compound; symmetry; method; quasiparticle weight at the valence band maximum; Z factor at the conduction band edge
La3BiO3; C2/m; GW (G₀W₀@r2SCAN); 0.76; 0.76